With r2SCAN+rVV10, we obtain for PuNiCsS3 [Cmcm] a size of the spin moment per nickel atom with spin-orbit interaction included of 1.02 μB, a size of the spin moment per plutonium atom with spin-orbit interaction included of 4.01 μB and a net spin magnetisation including spin-orbit coupling of 2.85 μB per formula unit.
Calculations on C5H6N2O3 [P2_1/c] with r2SCAN+rVV10 yield a ΔE_f of -0.38 eV atom⁻¹.